{"formula": "trigonal NiMn(OH)₂Cl₂", "sg": "No. 156", "xc": "HSE06", "largest magnitude of the magnetisation integrated over one Mn-centred atomic sphere [Bohr magnetons]": 4.21, "largest magnitude of the magnetisation integrated over one Ni-centred atomic sphere [Bohr magnetons]": 1.71, "largest magnitude of the magnetisation integrated over one Cl-centred atomic sphere [Bohr magnetons]": 0.11}
{"formula": "rhombohedral indium monosulfide", "sg": "No. 160", "case": "N substitutional on S (NS), Wyck. 3a, frac. coords. 0 0 0.29", "xc": "HSE06", "E(0/−1) - E_VBM [eV]": 0.71, "E_CBM - E(0/−1) [eV]": 0.95}
{"formula": "orthorhombic ScTiN", "sg": "No. 26", "xc": "r2SCAN", "G [GPa]": 64, "modulus of elasticity [GPa]": 164}
{"formula": "monoclinic In₂Ga₄Te₅Se", "sg": "No. 8", "case": "freestanding sheet, N = 2 layers", "xc": "r2SCAN+D3(BJ)", "remark": "doubtful", "E_vac − E_CBM [eV]": 3.56}
{"formula": "hexagonal BaCdSe₂", "sg": "No. 194", "xc": "MACE-MPA-0 (machine-learned potential)", "lowest Γ-point phonon frequency excluding acoustic modes (imaginary reported as negative) [cm⁻¹]": 29.83}
{"formula": "Mg2SeI2", "sg": "P-3m1", "case": "sheet, 1 layer", "xc": "optB86b-vdW", "cleaving energy [J m-2]": 0.27}
{"formula": "monoclinic AgMgBeAlTe₄", "sg": "No. 7", "xc": "r2SCAN+rVV10", "decomposition energy (negative if stable) [meV per atom]": 18}
{"formula": "a-SiAlON (34.2 at.% Si, 7.5 at.% Al, 15.7 at.% O and 42.6 at.% N)", "xc": "r2SCAN+rVV10", "remark": "a learned potential made the glass; this method failed its lab check; its conductivities tend to be low", "Allen–Feldman thermal conductivity κAF at T = 100 K [W/m·K]": 0.480, "Allen–Feldman thermal conductivity κAF at T = 150 K [W/m·K]": 0.774, "Allen–Feldman thermal conductivity κAF at T = 200 K [W/m·K]": 1.00, "Allen–Feldman thermal conductivity κAF at T = 250 K [W/m·K]": 1.17, "Allen–Feldman thermal conductivity κAF at T = 400 K [W/m·K]": 1.48, "Allen–Feldman thermal conductivity κAF at T = 500 K [W/m·K]": 1.58}
{"formula": "Nb6AlTe", "sg": "Pm-3", "xc": "PBEsol+SOC", "resistivity ρ at 300 K [μΩ·cm]": 170.0}
{"formula": "ordered Hf₀.₅Zr₀.₅O₂", "sg": "No. 7", "case": "Y–vacancy complex (YHf–VO), ordered alloy phase", "xc": "r2SCAN", "E(+1/0) - E_VBM [eV]": 3.06, "E(0/−1) - E_VBM [eV]": 3.55, "E(−1/−3) - E_VBM [eV]": 4.47}
{"formula": "rhombohedral Cu₂TeBr₆", "sg": "No. 148", "case": "neutral missing Br atom (VBr), 36-atom simulation cell", "xc": "LDA", "total magnetic moment per cell [Bohr magnetons]": 1, "maximum local spin moment [Bohr magnetons]": 0.501}
{"formula": "orthorhombic CaMnSiO₄(OH)", "sg": "No. 19", "measured": "refractive index 1.92 (mozartite, at 589 nm, greatest principal value)", "xc": "HSE06", "high-frequency relative permittivity": 3.47, "refractive index n": 1.86, "optical anisotropy Δn": 0.117, "reflectance R (hν < Eg)": 0.091, "high-frequency polarizability α∞ [Å³ per formula unit]": 9.95}